Within anisotropic Eliashberg theory in PBEsol, LiIn<sub>4</sub>Se<sub>5</sub> [I4/m, tetragonal] is found to have a T<sub>c</sub> (aniso. Eliashberg) of 2.6 K.
Y<sub>3</sub>CO [Fddd, orthorhombic] was studied in anisotropic Eliashberg theory in PBEsol, where its T<sub>c</sub> (aniso. Eliashberg) equals 0.0 K.